Calculated properties

r²SCAN run on Y2Rh2Si (space group C2/c) finished: unscreened intraband plasma energy = 2.98 eV, minimum unscreened ħω_p over polarizations = 2.13 eV, lowest bulk plasmon energy = 14.59 eV, solar absorptance α_s (opaque) = 44 %, luminous transmittance of a 10 nm thick film = 29 %, spectral width of the indefinite-permittivity range = 0.00 eV
r²SCAN run on TiMnSn (space group P63/mmc) finished: unscreened intraband plasma energy = 4.24 eV, minimum unscreened ħω_p over polarizations = 3.40 eV, lowest bulk plasmon energy = 16.04 eV, solar absorptance α_s (opaque) = 48 %, luminous transmittance of a 10 nm thick film = 26 %, spectral width of the indefinite-permittivity range = 0.00 eV
r²SCAN run on ZnAu₂Ag₂Cu (space group Pmc2₁) finished: unscreened intraband plasma energy = 6.43 eV, minimum unscreened ħω_p over polarizations = 6.32 eV, −Re(ε)/Im(ε) at a wavelength of 633 nm = 3.1, solar absorptance α_s (opaque) = 18 %, luminous transmittance of a 10 nm thick film = 45 %, spectral width of the indefinite-permittivity range = 0.00 eV
r²SCAN run on Co₃Zr₂Si (space group P6₃/mmc) finished: unscreened intraband plasma energy = 3.16 eV, minimum unscreened ħω_p over polarizations = 2.59 eV, lowest bulk plasmon energy = 18.67 eV, −Re(ε)/Im(ε) at a wavelength of 633 nm = 0.13, solar absorptance α_s (opaque) = 38 %, luminous transmittance of a 10 nm thick film = 19 %
r²SCAN run on AlPd₄Si (space group Pnma) finished: unscreened intraband plasma energy = 4.22 eV, minimum unscreened ħω_p over polarizations = 3.57 eV, lowest bulk plasmon energy = 16.69 eV, −Re(ε)/Im(ε) at a wavelength of 633 nm = 0.02, solar absorptance α_s (opaque) = 42 %, luminous transmittance of a 10 nm thick film = 26 %
r²SCAN run on U₂SbN₂ (space group I4/mmm) finished: unscreened intraband plasma energy = 1.40 eV, lowest bulk plasmon energy = 16.63 eV, solar absorptance α_s (opaque) = 56 %, luminous transmittance of a 10 nm thick film = 29 %, ⟨ε_2^inter⟩ (800–2500 nm) = 16
r²SCAN run on Ga₇InCa₂ (space group P-4m2) finished: unscreened intraband plasma energy = 4.43 eV, minimum unscreened ħω_p over polarizations = 2.52 eV, lowest bulk plasmon energy = 12.98 eV, solar absorptance α_s (opaque) = 37 %, luminous transmittance of a 10 nm thick film = 14 %, spectral width of the indefinite-permittivity range = 0.22 eV
r²SCAN run on Ga₂IrRhY (space group I-4m2) finished: unscreened intraband plasma energy = 4.87 eV, minimum unscreened ħω_p over polarizations = 4.20 eV, lowest bulk plasmon energy = 14.54 eV, solar absorptance α_s (opaque) = 43 %, luminous transmittance of a 10 nm thick film = 25 %, spectral width of the indefinite-permittivity range = 0.00 eV
r²SCAN run on Sn₂Zn₂La (space group I4/mmm) finished: unscreened intraband plasma energy = 4.94 eV, minimum unscreened ħω_p over polarizations = 4.18 eV, lowest bulk plasmon energy = 12.56 eV, −Re(ε)/Im(ε) at a wavelength of 633 nm = 0.02, solar absorptance α_s (opaque) = 39 %, luminous transmittance of a 10 nm thick film = 19 %
r²SCAN+rVV10 run on SnLa₂As (space group Cmcm) finished: unscreened intraband plasma energy = 2.16 eV, minimum unscreened ħω_p over polarizations = 1.67 eV, lowest bulk plasmon energy = 12.75 eV, solar absorptance α_s (opaque) = 60 %, luminous transmittance of a 10 nm thick film = 35 %, spectral width of the indefinite-permittivity range = 0.00 eV
r²SCAN run on Ta2W3 (space group P4/mmm) finished: unscreened intraband plasma energy = 7.17 eV, minimum unscreened ħω_p over polarizations = 6.55 eV, −Re(ε)/Im(ε) at a wavelength of 633 nm = 0.19, solar absorptance α_s (opaque) = 36 %, luminous transmittance of a 10 nm thick film = 24 %, spectral width of the indefinite-permittivity range = 0.00 eV
r²SCAN run on Al₃NiCa (space group Pnma) finished: unscreened intraband plasma energy = 3.62 eV, minimum unscreened ħω_p over polarizations = 2.81 eV, lowest bulk plasmon energy = 14.37 eV, −Re(ε)/Im(ε) at a wavelength of 633 nm = 0.05, solar absorptance α_s (opaque) = 40 %, luminous transmittance of a 10 nm thick film = 25 %
r²SCAN run on CuPd₃Mg₄ (space group R-3m) finished: unscreened intraband plasma energy = 7.74 eV, minimum unscreened ħω_p over polarizations = 7.49 eV, lowest bulk plasmon energy = 12.28 eV, −Re(ε)/Im(ε) at a wavelength of 633 nm = 2.1, solar absorptance α_s (opaque) = 20 %, luminous transmittance of a 10 nm thick film = 48 %
r²SCAN run on Zn₁₅Ag₂Zr₂ (space group R-3m) finished: unscreened intraband plasma energy = 3.80 eV, minimum unscreened ħω_p over polarizations = 3.75 eV, lowest bulk plasmon energy = 12.93 eV, solar absorptance α_s (opaque) = 41 %, luminous transmittance of a 10 nm thick film = 23 %, spectral width of the indefinite-permittivity range = 0.00 eV
r²SCAN run on NiHf₂ (space group I4/mcm) finished: unscreened intraband plasma energy = 2.12 eV, minimum unscreened ħω_p over polarizations = 1.99 eV, −Re(ε)/Im(ε) at a wavelength of 633 nm = 0.34, solar absorptance α_s (opaque) = 35 %, luminous transmittance of a 10 nm thick film = 23 %, ⟨ε_2^inter⟩ (800–2500 nm) = 69
r²SCAN run on Pt₁₂TaY₃ (space group P4/mmm) finished: unscreened intraband plasma energy = 3.49 eV, lowest bulk plasmon energy = 13.03 eV, solar absorptance α_s (opaque) = 44 %, luminous transmittance of a 10 nm thick film = 11 %, spectral width of the indefinite-permittivity range = 0.00 eV, ⟨ε_2^inter⟩ (800–2500 nm) = 19
r²SCAN run on InIrTb (space group P-62m) finished: unscreened intraband plasma energy = 3.25 eV, minimum unscreened ħω_p over polarizations = 2.65 eV, lowest bulk plasmon energy = 13.87 eV, −Re(ε)/Im(ε) at a wavelength of 633 nm = 0.05, solar absorptance α_s (opaque) = 42 %, luminous transmittance of a 10 nm thick film = 29 %
r²SCAN+U run on Ni₇LuO₁₂ (space group Im-3) finished: unscreened intraband plasma energy = 2.65 eV, solar absorptance α_s (opaque) = 63 %, luminous transmittance of a 10 nm thick film = 58 %, ⟨ε_2^inter⟩ (800–2500 nm) = 13
r²SCAN run on Pb₂PtNa (space group Cmcm) finished: unscreened intraband plasma energy = 4.40 eV, minimum unscreened ħω_p over polarizations = 4.16 eV, lowest bulk plasmon energy = 12.10 eV, −Re(ε)/Im(ε) at a wavelength of 633 nm = 0.34, solar absorptance α_s (opaque) = 40 %, luminous transmittance of a 10 nm thick film = 32 %
r²SCAN run on Ga₉Ir₂La₃ (space group Immm) finished: unscreened intraband plasma energy = 2.64 eV, minimum unscreened ħω_p over polarizations = 2.10 eV, lowest bulk plasmon energy = 14.13 eV, solar absorptance α_s (opaque) = 42 %, luminous transmittance of a 10 nm thick film = 20 %, spectral width of the indefinite-permittivity range = 0.00 eV
r²SCAN run on PtPd₃Sr₄ (space group Pmm2) finished: unscreened intraband plasma energy = 1.80 eV, minimum unscreened ħω_p over polarizations = 1.41 eV, lowest bulk plasmon energy = 6.47 eV, −Re(ε)/Im(ε) at a wavelength of 633 nm = 0.01, solar absorptance α_s (opaque) = 51 %, luminous transmittance of a 10 nm thick film = 39 %
r²SCAN run on Ag6RhF8 (space group R-3m) finished: unscreened intraband plasma energy = 1.69 eV, minimum unscreened ħω_p over polarizations = 1.41 eV, lowest bulk plasmon energy = 1.05 eV, interband threshold energy E_ib = 0.45 eV, optical transparency window width ΔE above the plasmon = 0.48 eV, solar absorptance α_s (opaque) = 83 %
r²SCAN run on Zn₇Pd₄Ba₃ (space group C2/m) finished: unscreened intraband plasma energy = 3.39 eV, minimum unscreened ħω_p over polarizations = 2.42 eV, lowest bulk plasmon energy = 9.73 eV, −Re(ε)/Im(ε) at a wavelength of 633 nm = 0.59, solar absorptance α_s (opaque) = 37 %, luminous transmittance of a 10 nm thick film = 37 %
r²SCAN+rVV10 run on AuPd₃Te₆ (space group R3) finished: unscreened intraband plasma energy = 3.64 eV, minimum unscreened ħω_p over polarizations = 3.53 eV, lowest bulk plasmon energy = 16.91 eV, −Re(ε)/Im(ε) at a wavelength of 633 nm = 0.29, solar absorptance α_s (opaque) = 34 %, luminous transmittance of a 10 nm thick film = 23 %